Task: estimate the r2SCAN+rVV10 result for a B1 MgO (100)/tetragonal HgCdTe2 (001) [zincblende (100)] junction.
Answer: work of interfacial separation 0.304 J/m^2, minimum distance across the interface d_min 3.30 Å and interfacial dipole -0.0716 eV

Q: What does r2SCAN+rVV10 give for R-3m Ti5Al2C3(0001) on I4/mmm Pa(110)?
A: The work of interfacial separation is 3.57 J/m^2, the minimum distance across the interface d_min is 3.12 Å and the Φ(Ti5Al2C3) − Φ(Pa) is 0.918 eV.

Q: What does r2SCAN+rVV10 give for a trigonal Li2CeN2 (0001)/cubic BP (111)B junction?
A: The work of interfacial separation is 2.64 J/m^2, the minimum distance across the interface d_min is 1.29 Å and the interfacial dipole is -3.72 eV.

Q: What does r2SCAN+rVV10 give for the ZrO2-terminated BaZrO3 (001) (cubic perovskite structure)–Sn (100) interface (remark: this method failed a lab check: a work of adhesion's change between two substrates)?
A: The work of separation (WoS) is 0.640 J/m^2, the W_ad (capped at 2γ_metal) is 0.638 J/m^2 and the wetting angle is 85.7 degrees.

Task: estimate the r2SCAN+rVV10 result for a B2 SmRh (100)/orthorhombic TiP2S6 (110) junction (remark: this method failed a lab check: work of separation).
Answer: work of interfacial separation 2.88 J/m^2

Q: What does r2SCAN+rVV10 give for P21/m TiS3(10-1) on P-3m1 HfSe2(0001)?
A: The work of interfacial separation is 0.305 J/m^2, the minimum distance across the interface d_min is 3.42 Å and the interfacial dipole is 0.0590 eV.

Q: What does r2SCAN+rVV10 give for a cubic SrF2 (111)/InSe (0001) (P6_3/mmc) junction, coincidence cell 2?
A: The work of interfacial separation is 0.205 J/m^2, the minimum distance across the interface d_min is 3.01 Å and the interfacial dipole is 0.102 eV.

Q: What does r2SCAN+rVV10 give for the TiB (210) (FeB structure)–Sc (0001) interface?
A: The work of separation (WoS) is 3.37 J/m^2, the W_ad (capped at 2γ_metal) is 3.00 J/m^2, the wetting angle is 0 degrees and the equilibrium interfacial distance d_0 is 1.91 Å.

Task: estimate the r2SCAN+rVV10 result for a tetragonal ScPO4 (110)/trigonal BaMg2Bi2 (0001) junction.
Answer: work of interfacial separation 0.46 J/m^2, minimum distance across the interface d_min 2.05 Å and interfacial dipole 0.01 eV

Task: estimate the r2SCAN+rVV10 result for a layered LiNbO2 (0001)/ilmenite-type CaSnO3 (0001) junction.
Answer: work of interfacial separation 2.10 J/m^2, minimum distance across the interface d_min 2.03 Å and interfacial dipole 0.71 eV

Q: What does r2SCAN+rVV10 give for the C (111) (diamond structure)–Tl (0001) interface (remark: this method failed its lab check)?
A: The work of separation (WoS) is 0.67 J/m^2, the W_ad (capped at 2γ_metal) is 0.67 J/m^2 and the wetting angle is 64 degrees.

Task: estimate the r2SCAN+rVV10 result for P63/mmc ScAl3C3(0001) on R-3m KTbS2(0001).
Answer: work of interfacial separation 1.38 J/m^2, minimum distance across the interface d_min 2.78 Å and interfacial dipole 2.65 eV